Computed values

HBO2 in R3 by a fit to the RPA's screening (on r²SCAN's bands) -> range-separation parameter 1.50 Å⁻¹
orthorhombic ordered ZnTe0.75S0.25 in Pmn2_1 by a fit to the RPA's screening (on r²SCAN's bands) -> range-separation parameter 1.20 Å⁻¹
cubic antiperovskite Ca3SbN by a fit to the RPA's screening (on r²SCAN's bands) -> range-separation parameter 1.23 Å⁻¹
orthorhombic Mg3InSb3 in C222_1 by a fit to the RPA's screening (on r²SCAN's bands) -> range-separation parameter 1.07 Å⁻¹
rhombohedral rubidium tin tribromide in R3c by a fit to the RPA's screening (on r²SCAN's bands) -> range-separation parameter 1.10 Å⁻¹
KTl3Cl4 in Pm-3m by a fit to the RPA's screening (on r²SCAN's bands) -> range-separation parameter 1.16 Å⁻¹
tetragonal Li2CdGeSe4 in I-42m by a fit to the RPA's screening (on r²SCAN's bands) -> range-separation parameter 1.16 Å⁻¹
Mg2Al2Se5 in P-3m1 by a fit to the RPA's screening (on r²SCAN's bands) -> range-separation parameter 1.20 Å⁻¹
Cs4ICl3 in P4/mmm by a fit to the RPA's screening (on r²SCAN's bands) -> range-separation parameter 1.24 Å⁻¹
wurtzite aluminum monophosphide in P6_3mc by a fit to the RPA's screening (on r²SCAN's bands) -> range-separation parameter 1.21 Å⁻¹
tetragonal Sr3PbS4 in I4/mmm by a fit to the RPA's screening (on r²SCAN's bands) -> range-separation parameter 1.21 Å⁻¹
TlF in P63/m by a fit to the RPA's screening (on r²SCAN's bands) -> range-separation parameter 1.16 Å⁻¹
monoclinic SrHg2O2 in C2/m by a fit to the RPA's screening (on r²SCAN's bands) -> range-separation parameter 1.30 Å⁻¹
K2SO4 in P63mc by a fit to the RPA's screening (on r²SCAN's bands) -> range-separation parameter 1.40 Å⁻¹
chalcopyrite lithium indium ditelluride by a fit to the RPA's screening (on r²SCAN's bands) -> range-separation parameter 1.10 Å⁻¹
orthorhombic LiCaAs in Pnma by a fit to the RPA's screening (on r²SCAN's bands) -> range-separation parameter 1.19 Å⁻¹
orthorhombic CaB2Se4 in Cccm by a fit to the RPA's screening (on r²SCAN's bands) -> range-separation parameter 1.26 Å⁻¹
cubic NaLi2Sb in Fm-3m by a fit to the RPA's screening (on r²SCAN's bands) -> range-separation parameter 1.08 Å⁻¹
Cs3LiAg2Te3 in P3m1 by a fit to the RPA's screening (on r²SCAN's bands) -> range-separation parameter 1.10 Å⁻¹
Ge2Se3Cl2 in Imm2 by a fit to the RPA's screening (on r²SCAN's bands) -> range-separation parameter 1.18 Å⁻¹
monoclinic Hg2InSe3I in P2_1 by a fit to the RPA's screening (on r²SCAN's bands) -> range-separation parameter 1.17 Å⁻¹
α-BiB3O6 in C2 by a fit to the RPA's screening (on r²SCAN's bands) -> range-separation parameter 1.38 Å⁻¹
tetragonal Rb2ZnTiO4 in I-4 by a fit to the RPA's screening (on r²SCAN's bands) -> range-separation parameter 1.34 Å⁻¹
BiInTe3 in R3m by a fit to the RPA's screening (on r²SCAN's bands) -> range-separation parameter 1.16 Å⁻¹